Calculated properties

* NaGaO2 (space group R-3m): RPA on RPBE's orbitals, for r2SCAN+rVV10's lowest face surface energy by the RPA 0.72 J/m²